DFT results

formula; space group; method; mean Bader charge (Zr) [e]; mean Bader charge (Ga) [e]; mean Bader charge (Sb) [e]
Ga2Zr5Sb; I4/mcm; DFT (r2SCAN); 1.00; -1.56; -1.87